{"compound": "monoclinic Nb2ZrTiSi4", "space_group": "No. 6", "method": "TPSS", "density of states within about 0.4 eV of the Fermi level [states/eV per atom]": 0.503}
{"compound": "HfTi3C2N2", "space_group": "P4mm", "system": "Mo substituting for Ti (site 1 of 3), 1 in 12", "method": "rev-vdW-DF2", "density of states within about 0.4 eV of the Fermi level [states/eV per atom]": 0.327}
{"compound": "monoclinic Sr2Ga2Al", "space_group": "No. 12", "system": "Ge on the Ga site (9-fold site), 1 in every 12 substituted", "method": "r²SCAN", "density of states within about 0.4 eV of the Fermi level [states/eV per atom]": 0.432}
{"compound": "tetragonal Nb2Pt3Zn", "space_group": "No. 123", "method": "GGA-PBEsol", "density of states within about 0.4 eV of the Fermi level [states/eV per atom]": 0.467, "highest zone-centre vibration of the computed cell [cm⁻¹]": 246.5}
{"compound": "WPd12Sn3", "space_group": "P4/mmm", "method": "GGA-PBEsol", "density of states within about 0.4 eV of the Fermi level [states/eV per atom]": 0.504}
{"compound": "rhombohedral Y5C", "space_group": "No. 166", "method": "r²SCAN+D3(BJ)-ATM", "density of states within about 0.4 eV of the Fermi level [states/eV per atom]": 1.150}
{"compound": "rhombohedral V3CrSe8", "space_group": "No. 166", "system": "Sb on the Se site (next to 1 Cr and 2 V), 1 in every 16 substituted", "method": "r²SCAN+rVV10", "remark": "doubtful: the cells may differ in a second way, such as a distortion that only some of them made, so their differences needn't come from the stated change", "density of states within about 0.4 eV of the Fermi level [states/eV per atom]": 0.490, "spin polarisation near the Fermi level [%]": 59.19, "net spin moment of the cell [μB]": 11.07, "largest spin moment on one atom [μB]": 2.746}
{"compound": "trigonal HfNb3Ti2N6", "space_group": "No. 156", "method": "r²SCAN+SOC", "density of states within about 0.4 eV of the Fermi level [states/eV per atom]": 0.336}
{"compound": "cubic FeCo7", "space_group": "No. 225", "system": "Al on the Fe site, 1 in every 4 substituted", "method": "r²SCAN", "density of states within about 0.4 eV of the Fermi level [states/eV per atom]": 0.663, "spin polarisation near the Fermi level [%]": -60.94, "net spin moment of the cell [μB]": 57.51, "largest spin moment on one atom [μB]": 2.904}
{"compound": "monoclinic ZrTaSe2Te2", "space_group": "No. 12", "method": "BEEF-vdW", "density of states within about 0.4 eV of the Fermi level [states/eV per atom]": 0.413}
{"compound": "triclinic ScAu4Zn", "space_group": "No. 2", "method": "GGA-PBEsol", "density of states within about 0.4 eV of the Fermi level [states/eV per atom]": 0.364, "highest zone-centre vibration of the computed cell [cm⁻¹]": 247.0}
{"compound": "B1 ScS", "method": "WC", "density of states within about 0.4 eV of the Fermi level [states/eV per atom]": 0.541}
{"compound": "Au2Zn2In", "space_group": "P4/mbm", "system": "neutral Au-on-In antisite, 30-atom cell", "method": "HSE", "density of states within about 0.4 eV of the Fermi level [states/eV per atom]": 0.249}
{"compound": "hexagonal Sc6PtSe2", "space_group": "No. 189", "system": "neutral antisite Pt on the Sc sublattice (4-fold site), supercell of 27 atoms", "method": "r²SCAN+SOC", "density of states within about 0.4 eV of the Fermi level [states/eV per atom]": 0.818}
{"compound": "orthorhombic Mn2FeGe3", "space_group": "No. 65", "method": "r²SCAN+rVV10", "density of states within about 0.4 eV of the Fermi level [states/eV per atom]": 0.427, "spin polarisation near the Fermi level [%]": -6.76, "largest spin moment on one atom [μB]": 2.469}
{"compound": "rhombohedral NbSeS", "space_group": "No. 160", "system": "(1,1) superlattice", "method": "DFT-LDA", "density of states within about 0.4 eV of the Fermi level [states/eV per atom]": 0.555}